Simulation summary

PET-MAD-S 1.6 (machine-learned potential) gives titania (TiO2) in #180 a volume of the unit cell of 177.7 Å³ and a number of formula units Z of 3.

r²SCAN+U predicts that NaTl2MoF6 in Fm-3m has a unit-cell volume (40 atoms) of 639.6 Å³.

DFT (r2SCAN) predicts that Mn5FeIr4 intermetallic in #109 has a cell volume of 540.4 Å³ and a number of atoms in the cell of 40.

SOGGA11 gives W3Nb2C2N3 in #156 a cell volume of 105.2 Å³ and a number of formula units Z of 1.

DFT-PBE predicts that lutetium arsenate (LuAsO4) in #63 has a unit cell volume of 349.7 Å³ and a number of formula units Z of 4.

DFT-PBEsol gives CFTSe (Cu2FeSnSe4) in #121 a unit cell volume (16 atoms) of 355.5 Å³.

DFT (r2SCAN) predicts that TaNb14In intermetallic in #123 has a unit cell volume (16 atoms) of 292.0 Å³.

AM05 gives the tin silicide SnSi2 in #141 a cell volume V of 293.5 Å³ and a number of atoms in the cell of 12.

revPBE gives Au2Na in Fd-3m a cell volume V (Z = 8) of 520.1 Å³ and a volume per atom of 21.67 Å³.

MS-PBEl gives PdRu intermetallic in #164 a volume of the unit cell of 112.7 Å³ and a number of formula units Z of 4.

DFT-PBEsol gives the sodium bismuth hafnium oxide NaBiHf2O6 in #225 a unit cell volume (40 atoms) of 537.3 Å³.

hybrid DFT (HSE06) predicts that MgLa3N in Pmmm has a cell volume V of 142.0 Å³ and a number of formula units Z of 1.